| crystal | space group | functional | remark | result |
|---|---|---|---|---|
| hexagonal Ag1 Zn2 | #194 | r2SCAN | - | unit cell volume (12 atoms) 180.1 Å³ |
| GeGaAsTe | P3m1 | LDA | doubtful: it relaxed to a cell whose proportions differ from the given one's by over 8% | unit cell volume (Z = 1) 101.7 Å³ |
| tetragonal Cu2 K1 Te2 | #139 | r2SCAN+rVV10 | - | unit cell volume (Z = 2) 251.0 Å³ |
| rhombohedral Cd7 S2 Se5 | #160 | rev-vdW-DF2 | - | unit cell volume (hexagonal axes) 1198 Å³; number of formula units Z 3; volume per atom 28.51 Å³ |
| monoclinic Ag1 Ga1 In1 Li1 S4 | #5 | PET-OMAD-S (machine-learned potential) | - | unit cell volume (Z = 2) 348.2 Å³; volume per atom 21.76 Å³ |
| TiSi | Cmmm | PET-OMAD-S (machine-learned potential) | - | unit cell volume 56.36 Å³; number of atoms in the cell 4 |
| Pb2SnGeAs4 | I-4 | PBEsol | doubtful: it relaxed to a cell whose proportions differ from the given one's by over 8% | unit cell volume 430.3 Å³; number of atoms in the cell 16 |
| trigonal Nb3 O12 Ta5 | #150 | HSE06 | - | unit cell volume (20 atoms) 225.8 Å³; volume per atom 11.29 Å³ |
| orthorhombic Ba1 Ge6 | #63 | PET-OMat-S (machine-learned potential) | - | unit cell volume 703.3 Å³; number of atoms in the cell 28 |
| rhombohedral Al1 B5 N6 | #146 | PET-OMAD-S (machine-learned potential) | - | unit cell volume (hexagonal axes) 236.7 Å³; number of atoms in the cell 36 |
| tetragonal Hf1 S10 Zr4 | #87 | PBE | - | unit cell volume 616.8 Å³; number of atoms in the cell 30 |
| YScO2S | P3m1 | r2SCAN | - | unit cell volume 74.95 Å³; number of formula units Z 1 |
| monoclinic As7 Ca8 F8 Mg8 O32 P1 | #5 | r2SCANh | - | unit cell volume (Z = 2) 1531 Å³ |
| Er3CrS6 | Pnnm | r2SCAN | - | unit cell volume 780.0 Å³; number of atoms in the cell 40; volume per atom 19.50 Å³ |
| tetragonal Hf1 Mo3 Nb2 | #123 | r2SCAN | - | unit cell volume (Z = 1) 102.8 Å³ |
| Hf2GeO6 | I41/a | r2SCAN | - | unit cell volume 766.8 Å³; number of atoms in the cell 72; volume per atom 10.65 Å³ |
| cubic Ir1 Mg1 Mn1 Sn1 | #216 | r2SCAN | - | unit cell volume 263.4 Å³; number of formula units Z 4; volume per atom 16.46 Å³ |
| orthorhombic Au1 Ga1 Zr2 | #65 | HSE03 | - | unit cell volume (Z = 2) 153.6 Å³ |
| tetragonal Rb1 Te4 Y1 | #125 | r2SCAN+rVV10 | - | unit cell volume 420.6 Å³; number of atoms in the cell 12; volume per atom 35.05 Å³ |
| tetragonal Mg2 P2 Sr1 | #139 | PBEsol | - | unit cell volume 220.3 Å³; number of atoms in the cell 10 |
| NdInOSe2 | P4/nmm | r2SCAN | - | unit cell volume 221.3 Å³; number of formula units Z 2 |
| SiHBr3 | P63 | HSE06+D3 | - | unit cell volume 287.9 Å³; number of atoms in the cell 10; volume per atom 28.79 Å³ |
| hexagonal Hg3 Pt2 Y3 | #189 | BEEF-vdW | - | unit cell volume (8 atoms) 190.4 Å³; volume per atom 23.81 Å³ |
| cubic Cu7 Ru1 | #225 | vdW-DF-cx | - | unit cell volume (Z = 4) 377.4 Å³ |
| rhombohedral Ge1 Pb3 Se4 | #166 | PET-MAD-S 1.6 (machine-learned potential) | - | unit cell volume (hexagonal axes, 24 atoms) 667.0 Å³; volume per atom 27.79 Å³ |
| Na4Br3Cl | Pm-3m | PBEsol | - | unit cell volume (8 atoms) 200.8 Å³ |
| Hf2ZrTi2N5 | Imm2 | r2SCAN | - | unit cell volume 218.5 Å³; number of atoms in the cell 20 |
| Ta6CN2 | P312 | r2SCAN+rVV10 | - | unit cell volume 120.0 Å³; number of formula units Z 1; volume per atom 13.33 Å³ |
| monoclinic ZnC2N4H2 | #14 | r2SCAN+rVV10 | - | unit cell volume (Z = 2) 182.3 Å³ |
| monoclinic In1 P1 S1 Zn1 | #8 | PBEsol | - | unit cell volume 180.4 Å³; number of atoms in the cell 8; volume per atom 22.55 Å³ |
| orthorhombic Mn1 Np1 O8 Sc2 | #65 | r2SCAN | - | unit cell volume (24 atoms) 283.0 Å³ |
| monoclinic Cd4 S4 Se1 Zn1 | #8 | Stillinger-Weber (force field) | - | unit cell volume 485.4 Å³; number of formula units Z 2 |